Calculated properties

Within r²SCAN+U, Ag2 Cl9 Rb3 U1 in #12 is found to have a nearest neighbours (Ag–Cl) of 2.60 Å, a nearest neighbours (U–Cl) of 2.62 Å and a nearest neighbours (Rb–Cl) of 3.28 Å. Ba2 Ni1 Zn6 in #164 was studied in DFT-r2SCAN, where its absorption of a small sphere in water (400 to 700 nm) equals 24 μm²/μm³ and its absorption of a small sphere in water (700 to 1350 nm) equals 6.1 μm²/μm³. TbB3O6 in Pbcn was studied in DFT-r2SCAN, where its mean Bader charge (Tb) equals 2.32 e, its mean Bader charge (B) equals 2.44 e and its mean Bader charge (O) equals -1.61 e. Within EV93, ordered AlSb0.5As0.5 in #65 (m/n superlattice, m = 1, n = 1) (remark: doubtful) is found to have a mean electron effective mass of 0.22 electron masses. TiW3Si8 in Pmmm was studied in DFT-r2SCAN, where its formation energy equals -0.34 eV per atom. Within DFT-r2SCAN, Al1 Ba3 N3 in #176 is found to have a volume of 23.2 Å³ per atom. Within DFT-r2SCAN, the ErH2/β-Ga2O3(001) interface is found to have an interface energy of -3.91 J/m². CuTi2O2(PO4)2 in P21/c was studied in r²SCAN+U, where its volume equals 11.3 Å³ per atom. Within r²SCAN with HSE06 band edges, TaN on Ga2AsSb(001) (remark: this method failed a lab check: a barrier's change between two contacts on one III–V crystal; this method failed a lab check: a barrier's change between two nitrides or other such compounds on Si or Ge) is found to have an electron barrier of 0.39 eV and a hole barrier of 0.02 eV. P1 S3 Sc4 in #65 was studied in DFT-r2SCAN (remark: metallic, and in good metals electrons carry most of the heat), where its bulk over shear modulus equals 1.60, its longitudinal sound speed equals 7.28 km/s, its transverse sound speed equals 4.25 km/s, its mean sound speed equals 4.71 km/s, its Debye temperature equals 535 K and its minimum lattice thermal conductivity equals 1.3 W/(m K). Al3 Co1 Cu2 in #123 was studied in DFT-HSE06, where its net magnetic moment equals 0.12 μB per atom. Al1 Am1 O5 Ta1 in #15 was studied in DFT-r2SCAN, where its net magnetic moment equals 0.00 μB per atom. Within r²SCAN with HSE06 band edges, Li on Cd's site in HgCdO2 in C2/m (in equilibrium with the phases into which the crystal would decompose) (remark: further charges may be stable; The perfect crystal gains by a distortion that a defect or a carrier set off in another calculation, so it is probably unstable at 0 K, and these numbers are for the undistorted form) is found to have a formation energy with Fermi level in mid gap of 1.60 eV. Within r²SCAN+U+rVV10 shifted to the HSE06 gap, Br4 Cs1 O1 W1 in #5 is found to have a calculated onset above band gap of 0.64 eV, an onset of direct absorption at 10 per μm of 2.99 eV, a direct absorption at 589 nm of 0.43 per μm and an efficiency of an ideal solar cell 0.5 μm thick by direct absorption of 14.5 %. Cd1 Sn3 Te4 in #123 was studied in DFT-PBEsol, where its lowest optical phonon at the zone centre (negative if imaginary) equals 20.87 cm⁻¹. The (10-10) facet of As2 Ba3 Bi1 Na3 in #189 (21.2 Å slab) was studied in DFT-PBEsol, where its calculated smallest direct gap equals 0.444 eV. Within DFT-r2SCAN, Ca2Au5Zn12 in R-3m is found to have a formation energy of -0.28 eV per atom. Cd1 Co1 Na2 O4 in #82 was studied in r²SCAN+U, where its formation energy equals -1.31 eV per atom. Mg1 Pd1 Pt1 Sn1 in #47 was studied in MACE-MPA-0 (machine-learned potential), where its bulk modulus equals 107 GPa. L10 FeNi in #123 was studied in DFT-r2SCAN, where its mean Bader basin volume (Fe) equals 10.7 Å³ and its mean Bader basin volume (Ni) equals 11.7 Å³. Within r²SCAN+rVV10, C4H4Br4O4Pb3 in Pbcn is found to have an energy above hull of 74 meV/atom, a cohesive energy of 4.40 eV/atom, a density of 5.50 g/cm³ and a formation energy with spin-orbit coupling of -0.836 eV/atom. The Cl(O) defect in thortveitite (scandium disilicate) (2c site (0, 0, 0.5)) was studied in r²SCAN with HSE06 band edges, where its unpaired electrons (charge +1) equals 0.00, its unpaired electrons (charge 0) equals 1 and its unpaired electrons (charge -1) equals 0.00. Fm-3m KBr(100) on P21 HfZrO4(001) [ferroelectric hafnia (100)] was studied in r²SCAN+rVV10, where its work of separation equals 0.378 J/m², its shortest distance across equals 2.76 Å and its interface dipole equals -1.31 eV. Within DFT-r2SCAN, Mo1 Si1 in #198 is found to have a unscreened plasma energy of free electrons of 3.85 eV, a lowest plasmon of 21.70 eV, a sunlight absorbed by an opaque piece of 46 %, a daylight through a 10 nm film of 29 % and a mean interband ε2 from 800 to 2500 nm of 36. Within DFT-r2SCAN, Al23 V4 in #194 is found to have a mean on site force constant (V) of 223 N/m and a mean on site force constant (Al) of 109 N/m. Within DFT-r2SCAN, Mg1 Pd2 Zn2 Zr2 in #12 is found to have a field gradient Vzz (Mg) of 2.89 ×10²¹ V/m², a field gradient's asymmetry (Mg) of 0.28, a quadrupole coupling size (Mg) of 13.9 MHz, a highest NQR line (Mg) of 4.11 MHz, a field gradient Vzz (Zr) of -2.41 ×10²¹ V/m² and a field gradient's asymmetry (Zr) of 0.48. Within DFT-r2SCAN, SbSiTe3 in R-3 is found to have a net magnetic moment of 0.00 μB per atom. Within rev-vdW-DF2, Hf2 S1 Se5 Ta1 in #8 is found to have a volume of 23.2 Å³ per atom. Within r²SCAN+rVV10, CH3CoNa3O7P2 in #11 is found to have a mean Bader basin volume (Na) of 8.8 Å³, a mean Bader basin volume (Co) of 9.5 Å³, a mean Bader basin volume (H) of 5.3 Å³, a mean Bader basin volume (C) of 12.4 Å³, a mean Bader basin volume (P) of 3.4 Å³ and a mean Bader basin volume (O) of 17.1 Å³. Within DFT-r2SCAN, a-Al0.47Y0.27Si0.26O0.97N0.44 (remark: a learned potential made the glass) is found to have a static dielectric constant of 11.362. Fr2 Li1 P1 S4 in #70 was studied in r²SCAN+rVV10 shifted to the HSE06 gap, where its refractive index at long wavelengths equals 1.94, its electronic permittivity equals 3.75, its refractive index at 589 nm equals 1.99, its birefringence at long wavelengths equals 0.028, its birefringence at 589 nm equals 0.031 and its Abbe number equals 26. Sr2Sn3Ge in Pmm2 was studied in DFT-r2SCAN, where its calculated band gap with spin-orbit coupling equals 0.00 eV.